Task: estimate the WC result for In$_2$CaSe$_4$ (Fd-3m).
Answer: computed E$_g$ 0.85 eV

Q: What does r2SCAN with spin–orbit coupling give for mobile electrons in beta-barium dihydroxide?
A: The S at carrier concentration 1e+18 cm⁻³ and T = 300 K is -388 μV K⁻¹, the S at carrier concentration 1e+19 cm⁻³ and T = 300 K is -199 μV K⁻¹ and the S at carrier concentration 1e+20 cm⁻³ and T = 300 K is -61 μV K⁻¹.

Task: estimate the r2SCAN meta-GGA result for DyAsSe (Pnma) (at 300 kelvin).
Answer: frequency at which the normalised accumulated lattice thermal conductivity reaches 50% 77 1/cm and frequency at which the normalised accumulated lattice thermal conductivity reaches 90% 141 1/cm

Task: estimate the r2SCAN meta-GGA result for KICl (Cm).
Answer: compression modulus 9 GPa

Q: What does r2SCAN+rVV10 with HSE06 band edges give for the W$_{0.25}$Mo$_{0.75}$S$_2$/MoSTe vdW heterojunction?
A: The band offset CBM(Mo$_{0.75}$W$_{0.25}$S$_2$) − CBM(MoSTe) is -0.766 eV.

Q: What does r2SCAN and r2SCAN+U give for strontium nickelate (SrNiO$_3$) (P6$_3$mc) (remark: signs depend on the cell's orientation)?
A: The electronic term of the EO tensor element r$_{33}$ is 0.08 pm/V, the electronic term of the EO tensor element r$_{13}$ is 0.32 pm/V and the electronic term of the EO tensor element r$_{51}$ is 0.18 pm/V.

Task: estimate the r2SCAN meta-GGA result for MoNb/a-Al$_2$O$_3$ (remark: a learned potential made the glass; this method failed a lab check: effective work function on HfO₂).
Answer: effective work function of the metal on the dielectric 3.97 eV

Q: What does r2SCAN+U give for VCoMg$_{14}$O$_{16}$ (Pmmm)?
A: The pressure coefficient of the band gap dE_g/dP is -8.0 meV/GPa, the computed ∂E$_g$/∂(ln V) is 1.35 eV, the normalized volume derivative of the magnetic moment, (V/M)(dM/dV) is 0.12 and the bulk modulus (K) is 170 GPa.

Task: estimate the r2SCAN meta-GGA result for Rh$_2$YSi (Cmcm).
Answer: mean Bader effective charge Q$_B$ of Y 1.81 e, mean Bader effective charge Q$_B$ of Rh -1.28 e and mean Bader effective charge Q$_B$ of Si 0.76 e

Q: What does PBEsol on HSE06 bands with spin–orbit coupling give for mobile electrons in NbTaLi$_2$O$_6$ (R3) (remark: The mobility isn't shown to be converged with the carriers' mesh of wavevectors; The conductivity mass isn't shown to be converged with the carriers' mesh of wavevectors)?
A: The high-energy cut-off of the phonon spectrum is 109 meV.

Task: estimate the r2SCAN meta-GGA result for Sn$_2$GaFe$_3$ (P6/mmm).
Answer: E$_f$ 0.00 eV/atom

Task: estimate the r2SCAN meta-GGA result for potassium hexafluorophosphate (KPF$_6$) (R-3).
Answer: single-crystal elastic constant C11 40.1 GPa, single-crystal elastic constant C12 13.3 GPa, single-crystal elastic constant C13 10.3 GPa, single-crystal elastic constant C33 48.3 GPa, single-crystal elastic constant C44 8.4 GPa and single-crystal elastic constant C14 3.6 GPa

Task: estimate the r2SCAN meta-GGA result for V$_{\mathrm{N}}^{0}$ in SnHf$_2$N MAX phase.
Answer: vacancy-induced change in total magnetic moment 0.00 μ_B

Task: estimate the HSE06 hybrid DFT result for YTlO$_3$ (P6$_3$cm).
Answer: computed smallest direct gap 2.47 eV

Task: estimate the r2SCAN with HSE06 band edges result for Al$_{\mathrm{Mg}}$ in MgK$_2$H$_4$ (I4/mmm) (atomic chemical potentials pinned by the products of host decomposition).
Answer: formation energy for E$_F$ in the middle of the band gap 0.13 eV

Q: What does r2SCAN meta-GGA give for platinum(IV) fluoride (PtF$_4$) (Fdd2) (remark: without LO-TO splitting)?
A: The top zone-centre optical mode is 670 1/cm.

Task: estimate the r2SCAN meta-GGA result for rutile-type manganous fluoride.
Answer: shear elastic modulus 29 GPa and Young's modulus E 79 GPa
Measurements on it find a shear modulus of 31.65 GPa (rutile, 300 K, Hill average of single-crystal constants, pulse ultrasonic).

Task: estimate the r2SCAN+rVV10 result for CdI2-type SiS2 (P-3m1) (+3.6% shear strain between [11-20] and [0001]).
Answer: strain energy per atom 0.718 meV atom⁻¹ and shear stress component 0.347 GPa

Q: What does r2SCAN+rVV10 give for In$_3$BiTe$_2$ (I4/mmm)?
A: The electronic density of states N(E$_F$) with SO coupling is 0.34 per eV per atom.

Task: estimate the r2SCAN+rVV10 result for C$_{15}$H$_{12}$ClFN$_2$O$_5$ (P-1).
Answer: ΔE$_{hull}$ 399 meV atom⁻¹, cohesive energy E$_c$ 4.95 eV/atom and mass per unit volume 1.69 g cm⁻³

Q: What does r2SCAN+rVV10 with HSE06 band edges give for Cu (111) on YF$_3$ (010)?
A: The n-type barrier height is 3.97 eV.

Task: estimate the r2SCAN meta-GGA result for a (121) slab of calcium metastannate (CaSnO$_3$) (Imma) (terminated by 2 O, with O beneath).
Answer: computed surface gap 2.20 eV

Q: What does DFT-LDA give for Mo$_4$Mn (R-3m) (remark: not the ground state; doubtful)?
A: The volume per atom is 14.2 Å³/atom.

Q: What does r2SCAN meta-GGA give for Ga$_4$RuLa (Pmma)?
A: The single-crystal elastic constant C11 is 143 GPa, the single-crystal elastic constant C12 is 76.0 GPa, the single-crystal elastic constant C13 is 61.1 GPa, the single-crystal elastic constant C22 is 159 GPa, the single-crystal elastic constant C23 is 65.0 GPa and the single-crystal elastic constant C33 is 145 GPa.

Q: What does r2SCAN meta-GGA give for Na2Ta2Se3S (P3m1)?
A: The computed E$_g$ is 0.69 eV.

Q: What does r2SCAN+rVV10 give for ThCe$_2$Rb$_3$Te$_6$ (C2/m)?
A: The computed E$_g$ is 0.00 eV.

Q: What does r2SCAN meta-GGA give for AuRhZr (P6$_3$/mmc)?
A: The L* (CIELAB colour) is 77, the a* is 0.00, the b* is -4 and the CIELAB chroma is 4.

Q: What does r2SCAN meta-GGA give for SnRhLa (P-62m)?
A: The compression modulus is 100 GPa.

Task: estimate the HSE06 hybrid DFT result for Fe$_4$Cs$_7$F$_{15}$ (P2$_1$/c).
Answer: max. abs. magnetic moment per Fe atom (within atomic spheres) 3.42 μ_B

Task: estimate the DFT-LDA result for Cd$_5$S$_3$Te$_2$ (I-4m2).
Answer: lowest optical phonon frequency at Γ (imaginary shown as negative) 24.50 1/cm

Q: What does r2SCAN meta-GGA give for the (100) MoCaSr$_2$O$_6$ surface (Pmmn) (terminated by a half-occupied layer of O, with O, Sr$_2$CaMoO$_2$, O and 2 O beneath)?
A: The displacement of surface oxygen atoms away from the middle of the slab is -0.50 Å.

Q: What does r2SCAN+U give for Ba2MnTaO6 (I4/mmm)?
A: The ΔE$_{hull}$ is 2 meV atom⁻¹, the mass per unit volume is 7.48 g cm⁻³ and the formation enthalpy with spin-orbit coupling is -3.075 eV/atom.